Computed values

formula; space group; functional; result
La2Tc2Br; P63/mmc; r²SCAN+rVV10; "mean Bader charge (La) 1.36 e; mean Bader charge (Tc) -0.94 e; mean Bader charge (Br) -0.83 e"
Sr3YSn6; R-3c; r²SCAN; "mean Bader charge (Sr) 1.35 e; mean Bader charge (Y) 1.56 e; mean Bader charge (Sn) -0.93 e"